Calculated properties

SrGe2I6 (C2/m), +2% biaxial strain in the (001) plane; r2SCAN+rVV10; longest center-to-vertex distance in the I coordination polyhedron 3.285 Å; strain along the (001) plane normal -1.834 %